ordered HfCuGe₀.₅Si₀.₅As (P4̄m2); DFT-r2SCAN; volume of the conventional unit cell (8 atoms) 128.8 Å³